[DFT (r2SCAN)] Ta3B4 (space group Immm): plasma energy (a) = 6.7 eV, plasma energy (b) = 6.0 eV, plasma energy (c) = 5.7 eV
[M08-HX] InAl3As4 (space group I-42m): theoretical smallest direct gap = 3.980 eV
[MS2] YRh2B2C (space group I4/mmm): energy of formation = -0.6 eV per atom
[hybrid DFT (HSE06)] Ag2GeS3 (space group Cmc2_1), Ge on the S site, 4a site at (0, 0.36, 0.83) (remark: further charges may be stable): transition level above valence band (0/-1) = 1.09 eV, transition level below conduction band (0/-1) = 0.54 eV